[r2SCAN+SOC] ScZrCu6 in P4/mmm, No. 123: cell volume (8 atoms) = 116.6 Å³
[GFN1-xTB (tight binding)] SnSi5 in P2/m, No. 10: cell volume (12 atoms) = 280.2 Å³
[DFT (PBEsol)] W3Te in Pm-3n, No. 223: cell volume (8 atoms) = 134.2 Å³, volume per atom = 16.77 Å³
[r2SCAN meta-GGA] ilmenite-type ZnGeO3: cell volume (hexagonal axes, 30 atoms) = 295.8 Å³